Within hybrid DFT (HSE06), Ga₁₈PdLa₆Ca₅O₆S₃₆ (P1) is found to have a unit-cell volume of 1589 Å³ and a number of formula units Z of 1.
Within PET-OMAD-S (machine-learned potential), InLiCs₂I₆ (P4/mmm) is found to have a unit-cell volume of 411.0 Å³ and a number of atoms in the cell of 10.